First-principles data

According to EAM (force field), NiCu5 in #10 has a lowest zone-center optical phonon frequency (negative if imaginary) of 94.63 cm-1.

According to PBEsol+D4, Mg3HgS4 in P-43m (+3% biaxial strain in the (110) plane) has a lowest zone-center optical phonon frequency (negative if imaginary) of 55.55 cm-1, an average high-frequency dielectric constant of 5.191 and a direction-averaged n(0) of 2.278.

At the PBEsol level, VPt3Zn2 in P4/mmm shows a lowest zone-center optical phonon frequency (negative if imaginary) of 56.87 cm-1.

At the r2SCAN level, Ga2InNSb2 in #44 shows a lowest zone-center optical phonon frequency (negative if imaginary) of 58.94 cm-1.

At the HISS level, germanium disulfide (GeS2) in #141 shows a lowest zone-center optical phonon frequency (negative if imaginary) of -257.8 cm-1.

At the LDA+U level, LiAg3ZrSe4 in #215 shows a lowest zone-center optical phonon frequency (negative if imaginary) of 38.91 cm-1, an average high-frequency dielectric constant of 6.850, a direction-averaged n(0) of 2.617 and a ne − no of 0.000.

According to PET-MAD-S 1.6 (machine-learned potential), Ru2Al3 in #139 (-1.5% biaxial strain in the (110) plane) has a lowest zone-center optical phonon frequency (negative if imaginary) of 148.8 cm-1.

At the MACE-MPA-0 (machine-learned potential) level, MoCo2NiSi5 in #8 shows a lowest zone-center optical phonon frequency (negative if imaginary) of 120.9 cm-1.

According to PBEsol, V4Mo in R-3m (at 12 GPa) has a lowest zone-center optical phonon frequency (negative if imaginary) of 223.9 cm-1.

According to PBEsol, Ru2PtCuAl4 in #21 has a lowest zone-center optical phonon frequency (negative if imaginary) of 95.68 cm-1, a total EPC strength λ of 0.336 and an electron mean free path λ (300 K) of 5.057 nm.

According to PBEsol, 15R-silicon carbide (+1.6% biaxial strain in the (11-20) plane, other dimensions held) has a lowest zone-center optical phonon frequency (negative if imaginary) of 159.8 cm-1.

According to HSE06, In3Ir2Ag in #123 (on the lattice of Cd3Ir2Ag) has a lowest zone-center optical phonon frequency (negative if imaginary) of 64.26 cm-1.

According to PBEsol, Cu6Zn2N in #123 has a lowest zone-center optical phonon frequency (negative if imaginary) of -59.93 cm-1.

According to PBEsol, magnesium gallate (MgGa2O4) in #63 (on the lattice of MgAl2O4) has a lowest zone-center optical phonon frequency (negative if imaginary) of 72.92 cm-1, an average high-frequency dielectric constant of 3.973 and a direction-averaged n(0) of 1.993. Experimentally, unstrained MgGa2O4 (spinel, Fd-3m) has a refractive index of 2 (single crystal, at 300 nm, ellipsometry).

At the MACE-MPA-0 (machine-learned potential) level, In4Al2P3Sb3 in P3m1 (+0.8% uniaxial strain along [11-20]) shows a lowest zone-center optical phonon frequency (negative if imaginary) of 25.87 cm-1.

At the PET-OMAD-S (machine-learned potential) level, palladium diantimonide (PdSb2) in #58 (-2.4% uniaxial strain along [010]) shows a lowest zone-center optical phonon frequency (negative if imaginary) of 66.88 cm-1.

According to r2SCAN, Mn2Sn in #139 (remark: doubtful) has a lowest zone-center optical phonon frequency (negative if imaginary) of 143.0 cm-1.

At the PET-OMAD-S (machine-learned potential) level, InGaSe3 in #9 shows a lowest zone-center optical phonon frequency (negative if imaginary) of 40.55 cm-1.

At the r2SCAN level, Ta5Ru in #65 (+1.5% uniaxial strain along [100]) shows a lowest zone-center optical phonon frequency (negative if imaginary) of 104.4 cm-1.

According to HISS, TaCoRh2 in P4/mmm has a lowest zone-center optical phonon frequency (negative if imaginary) of 137.1 cm-1.

According to PBEsol, Cu2Ir in #63 has a lowest zone-center optical phonon frequency (negative if imaginary) of 103.8 cm-1, a total EPC strength λ of 0.227 and an electron mean free path λ (300 K) of 6.954 nm.

According to WC, scandium oxysulfide (Sc2O2S) in #164 has a lowest zone-center optical phonon frequency (negative if imaginary) of 193.7 cm-1.

At the MACE-MPA-0 (machine-learned potential) level, FeAgO4 in #82 (on the lattice of RuAgO4) shows a lowest zone-center optical phonon frequency (negative if imaginary) of 37.95 cm-1.

According to PBEsol, L12 VCo3 has a lowest zone-center optical phonon frequency (negative if imaginary) of 210.5 cm-1.

According to PBEsol, SrCoO6Br in #149 (-1% uniaxial strain along [0001]) has a lowest zone-center optical phonon frequency (negative if imaginary) of 128.3 cm-1.

According to r2SCAN, Mn3Si4 in #139 has a lowest zone-center optical phonon frequency (negative if imaginary) of 75.62 cm-1.

At the PET-OMat-S (machine-learned potential) level, CuMn2SnO6 in R3 shows a lowest zone-center optical phonon frequency (negative if imaginary) of 123.1 cm-1.

At the vdW-DF3-opt2 level, BeHgS2 in #115 shows a lowest zone-center optical phonon frequency (negative if imaginary) of 58.14 cm-1.

According to r2SCAN, β-hafnium molybdate (+3% uniaxial strain along [100]) has a lowest zone-center optical phonon frequency (negative if imaginary) of 64.97 cm-1.

At the r2SCAN+D3(BJ) level, copper(II) selenide (CuSe) in #59 shows a lowest zone-center optical phonon frequency (negative if imaginary) of 62.53 cm-1.

According to MACE-MPA-0 (machine-learned potential), Pb3SnO6 in #148 has a lowest zone-center optical phonon frequency (negative if imaginary) of 57.90 cm-1.

According to MACE-MPA-0+D3(BJ) (machine-learned potential), Mg2Zn3S4Se in #119 has a lowest zone-center optical phonon frequency (negative if imaginary) of 53.33 cm-1.